Calculated properties

Task: estimate the PET-OMat-S (machine-learned potential) result for CsRbH2Br4 [I422].
Answer: cell volume 558.8 Å³ and number of atoms in the cell 16

Q: What does LAK give for Cs2SnCl4I2 [I4/mmm]?
A: The cell volume is 649.0 Å³ and the number of atoms in the cell is 18.

Q: What does DFT-r2SCAN give for TmPt2B [P6222]?
A: The cell volume (Z = 3) is 190.3 Å³.

Q: What does DFT-r2SCAN give for tungsten(VI) sulfide [Pm-3m]?
A: The cell volume is 101.3 Å³ and the number of formula units Z is 1.

Q: What does r²SCAN+U give for Rb3FeO4 [Fmm2]?
A: The cell volume (32 atoms) is 627.8 Å³.

Q: What does DFT-r2SCAN give for Cs3MnCl5 [I4/mcm]?
A: The cell volume (Z = 4) is 1270 Å³ and the volume per atom is 35.29 Å³.

Q: What does DFT-PBEsol give for MgAs2O6 [P-31m]?
A: The cell volume (9 atoms) is 90.54 Å³.

Q: What does PBEsol+D3(BJ) give for Ba2PbS3 [P-3m1]?
A: The cell volume is 173.5 Å³ and the number of formula units Z is 1.

Q: What does DFT-PBE give for CoPtSi4 [R-3m]?
A: The cell volume (hexagonal axes) is 261.1 Å³ and the number of formula units Z is 3.

Task: estimate the DFT-r2SCAN result for MgZn5CdO7 [Cm].
Answer: cell volume 345.4 Å³ and number of atoms in the cell 28

Q: What does PET-OMat-S (machine-learned potential) give for gamma-Si3N4 [Fd-3m]?
A: The cell volume is 472.2 Å³, the number of atoms in the cell is 56 and the volume per atom is 8.432 Å³.

Task: estimate the PET-OMat-S (machine-learned potential) result for PbSnSSe [R3m].
Answer: cell volume (hexagonal axes, Z = 3) 330.0 Å³ and volume per atom 27.50 Å³

Task: estimate the DFT-r2SCAN result for Cs2IrReO8 [I-42m].
Answer: cell volume 528.5 Å³ and number of formula units Z 2

Task: estimate the DFT-r2SCAN result for La2CoGa [P21/m].
Answer: cell volume (Z = 2) 203.3 Å³

Q: What does PBE+D3 give for MnPS3 [C2/m] (remark: D3 may have made this false)?
A: The cell volume (Z = 4) is 389.2 Å³ and the volume per atom is 19.46 Å³.

Q: What does DFT-r2SCAN give for CsLiZnO2 [I-4m2]?
A: The cell volume (Z = 2) is 151.9 Å³.

Task: estimate the r²SCAN+U result for MgMnReTcO6 [P1].
Answer: cell volume (10 atoms) 108.8 Å³

Q: What does DFT-PBEsol give for TiPtCu2 [P4/mmm]?
A: The cell volume (4 atoms) is 53.70 Å³ and the volume per atom is 13.43 Å³.

Task: estimate the revPBE result for alpha-lithium metagallate.
Answer: cell volume (hexagonal axes, Z = 3) 112.9 Å³

Task: estimate the rSCAN result for aluminium diboride [P6/mmm].
Answer: cell volume 25.25 Å³ and number of formula units Z 1

Task: estimate the PET-OMAD-S+D3(BJ) (machine-learned potential) result for GeSSe [P3m1].
Answer: cell volume 58.20 Å³ and number of formula units Z 1

Q: What does DFT-PBEsol give for Sc5Sb2As2S [Imm2]?
A: The cell volume (20 atoms) is 423.9 Å³.

Task: estimate the MACE-MPA-0 (machine-learned potential) result for Ba4SrO5 [I4/m].
Answer: cell volume 419.8 Å³ and number of formula units Z 2

Q: What does r²SCAN+U give for FeMo(BO3)2 [R-3]?
A: The cell volume (hexagonal axes) is 286.5 Å³ and the number of formula units Z is 3.

Q: What does DFT-HSE06 give for Cu2ZnSiTe3S [Cm]?
A: The cell volume (Z = 2) is 392.3 Å³.

Q: What does DFT-r2SCAN give for AuGaO2 [P63/mmc]?
A: The cell volume (Z = 2) is 96.24 Å³ and the volume per atom is 12.03 Å³.

Q: What does DFT-PBEsol give for AgCuIn [I4mm]?
A: The cell volume (Z = 2) is 98.90 Å³.

Task: estimate the DFT (LDA) result for Nb6Pt3CuNi2 [C2/m].
Answer: cell volume (Z = 2) 353.0 Å³

Q: What does EAM (force field) give for AgAl3 [Cmcm]?
A: The cell volume is 266.7 Å³ and the number of formula units Z is 4.

Q: What does r²SCAN+rVV10 give for Rb2BiAuCl6 [P1]?
A: The cell volume is 311.0 Å³, the number of atoms in the cell is 10 and the volume per atom is 31.10 Å³.

Task: estimate the PET-OMAD-S+D3(BJ) (machine-learned potential) result for MgHg3Te4 [P-4m2].
Answer: cell volume 264.2 Å³, number of formula units Z 1 and volume per atom 33.02 Å³

Q: What does DFT (LDA) give for cadmium difluoride [P42/mnm]?
A: The cell volume is 86.65 Å³ and the number of atoms in the cell is 6.